First-principles data

| Compound | Symmetry | Case | Method | Valence band maximum below the vacuum level [eV] |
|---|---|---|---|---|
| Ca3SnSe4 | R-3m | (0001) surface | r2SCAN | 5.17 |